compound	symmetry	system	theory	site-averaged isomer shift δIS (CaSnO3 or SnO2 reference) [mm/s]
monoclinic MnInSn2S5	P2_1	Sn-119 Mossbauer data	r2SCAN+rVV10	2.95
monoclinic AgAu2Sn6	C2/m	Sn-119 Mossbauer data	r2SCAN	2.35
orthorhombic Pd3Au2Sn8	Cmmm	Sn-119 Mossbauer data	r2SCAN	2.47
tetragonal Sn3AsSe2	I4/mmm	Sn-119 Mossbauer data	r2SCAN+rVV10	3.25